DFT results

Within DFT-HSE06, ordered Ta$_{2}$Mo$_{0.5}$W$_{0.5}$ in #65 is found to have a cell volume V of 206.0 Å³, a number of atoms in the cell of 12 and a volume per atom of 17.17 Å³. orthorhombic NiSi in #62 was studied in DFT-r2SCAN, where its cell volume V equals 95.11 Å³ and its number of atoms in the cell equals 8.